We ran PET-OMAD-S (machine-learned potential) on cubic Zr₃TiNi₄Sn₄ (P4̄3m) and found that its bulk modulus is 127 GPa. When tetragonal LuSbTe (P4/nmm) is calculated with PBEsol with the coupling to phonons, the Sommerfeld coefficient γ is 2.91 mJ/(mol K²). When hcp magnesium (P6₃/mmc) is calculated with DFT (r2SCAN) (remark: doubtful), the mean Fermi velocity is 9.236 10⁵ m/s. We ran MACE-MPA-0 (machine-learned potential) on tetragonal Ta₂NbC₃ (I4/mmm) and found that its elastic constant C44 is 170.7 GPa, its Poisson's ratio (Hill average) is 0.266, its longitudinal speed of sound in a polycrystal is 7.292 km/s, its transverse speed of sound in a polycrystal is 4.120 km/s and its elastic Debye temperature is 608.5 K. We ran DFT (PBEsol) on L12 AgAu3 (Pm-3m) and found that its density is 17.21 g/cm³, its mean distance to the nearest neighbour is 2.878 Å, its lattice constant a is 4.070 Å, its mean distance from Au to its 12 nearest neighbours is 2.878 Å and its mean distance from Ag to its 12 nearest neighbours is 2.878 Å. We ran DFT (r2SCAN) on tetragonal Li₂AuSn₂ (I4₁/amd) and found that its density is 7.18 g/cm³, its energy above competing phases is -32 meV/atom, its cohesive energy is 3.09 eV/atom and its states at Fermi level is 0.27 per eV per atom. When rhombohedral protactinium (R3̄m) is calculated with optB86b-vdW, the energy of formation is 0.0 eV per atom. When trigonal NaTa₂S₄ (P3̄m1) is calculated with r²SCAN+rVV10, the volume is 18 Å³ per atom. We ran DFT (r2SCAN) on monoclinic TlMoF₆ (C2/m) and found that its energy of formation is -2.6 eV per atom. When orthorhombic YSeI (Pmmn) is calculated with DFT (r2SCAN), the electronic permittivity by r2SCAN is 5.06. We ran hybrid DFT (HSE06) on rhombohedral AlRhO₃ (R3̄) and found that its calculated least direct gap is 3.49 eV. When orthorhombic CsHgAs (Cmcm) is calculated with r²SCAN+rVV10, the energy of formation is -0.4 eV per atom.